Sr2YbSi3O9 [#15] | r2SCAN meta-GGA | magnetic moment 0.00 μB per formula unit
ScHfCuZn intermetallic [#216] | r2SCAN meta-GGA | magnetic moment per formula unit 0.82 μB